Calculated properties

PBEsol predicts that Ni2LuP2 (P-3m1) has a phonon-limited basal-plane resistivity at room temperature of 19.43 μΩ-cm, a ρph(300 K) along c of 24.38 μΩ-cm, an e-ph coupling constant of 0.403 and an electronic mean free path ℓ at room temperature of 5.723 nm.